Computed values

Zr₂Ir₉Pt₄Al₅ (P4/mmm)
functional: r2SCAN
magnetic moment: 0.00 μB per formula unit

SrAc3 (Pm-3m)
functional: PBE
magnetic moment: 0.00 μB per formula unit

Li₃SbS₄ (I4̄3m)
functional: HSE06
magnetic moment: 0.00 μB per formula unit

Ba₂Se₂S (I4₁md)
functional: r2SCAN+rVV10
magnetic moment: 0.00 μB per formula unit

CaScSb (P4/nmm)
functional: PBEsol
remark: the magnetic order is undecided
magnetic moment: 0.47 μB per formula unit

NpB12 (Fm-3m)
functional: LDA
magnetic moment: 0.00 μB per formula unit

KNa₇GdGa₅Ge₆O₂₄(BH₄)₂ (P1)
functional: r2SCAN
remark: the magnetic order is undecided
magnetic moment: 7.00 μB per formula unit

SrLa3Mn4Sn4 (Pm)
functional: r2SCAN
magnetic moment: 0.05 μB per formula unit

Ba3Ag2Ge2Te (R-3m)
functional: PBEsol
magnetic moment: 0.00 μB per formula unit

SnB₂O₃F₂ (P31m)
functional: rev-vdW-DF2
magnetic moment: 0.00 μB per formula unit

Rh₂VTe₆ (C2/m)
functional: r2SCAN+rVV10
magnetic moment: 0.00 μB per formula unit

LiCa₂AlH₂ (P4̄m2)
functional: r2SCAN
magnetic moment: 0.00 μB per formula unit

Sr₅Cu₂O₈ (I4/mmm)
functional: r2SCAN+rVV10
magnetic moment: 0.00 μB per formula unit

ZnV₂O₄ (Fd3̄m)
functional: r2SCAN
remark: not the ground state
magnetic moment: 4.00 μB per formula unit

Zn₂TaN₃ (Cmc2₁)
functional: r2SCAN+rVV10
magnetic moment: 0.00 μB per formula unit

TiMn2Ga5 (I4/mmm)
functional: PBEsol
magnetic moment: 4.73 μB per formula unit